orthorhombic Nb3GeC in No. 63 | DFT (r2SCAN) | unit-cell volume: 295.2 Å³ | number of formula units Z: 4